Computed values

## PdInIrO6 in P-31c
r2SCAN results
sizes of spin moments (with spin-orbit coupling, Ir): 0.66 μB